Calculated properties

In the lab, NaBa4Sb3O12 (Im-3m) shows a density of 6.65 g/cm³ (cubic). Calculations on NaBa4Sb3O12 (space group Im-3m) with DFT (r2SCAN) yield a shear modulus of elasticity of 78.8 GPa, an elastic modulus (E) of 194 GPa, a Poisson ratio of 0.23, a ρ_calc of 6.56 g/cm³, an incompressibility K of 120 GPa and an elastic anisotropy (universal index) of 0.00.
With DFT (r2SCAN), we obtain for La₂SeY (space group P4/nmm) a shear modulus of elasticity of 26.5 GPa and an elastic modulus (E) of 65 GPa.